Task: estimate the r2SCAN with HSE06 band edges result for a N antisite on the Sn site in β-NaFeO2-type magnesium tin nitride (in equilibrium with the host's decomposition products).
Answer: formation energy with Fermi level in mid gap 6.51 eV

Q: What does r2SCAN with HSE06 band edges give for Cl vacancy in RbZn2(BO3)Cl2 in R32 (in the growth that favours it most)?
A: The formation energy with Fermi level in mid gap is 0.53 eV.

Q: What does r2SCAN with HSE06 band edges give for a substitutional Cl impurity at the O site in mullite-type Al4Bi2O9 (2d position, fractional coordinates 0, 0.5, 0.5, optimal growth conditions for forming this defect) (remark: further charges may be stable)?
A: The formation energy with Fermi level in mid gap is 1.74 eV.

Task: estimate the r2SCAN with HSE06 band edges result for a substitutional Mg impurity at the Si site in β-trisilicon tetranitride in P6_3/m (defect formation energy minimized over growth conditions) (remark: further charges may be stable).
Answer: formation energy with Fermi level in mid gap 1.86 eV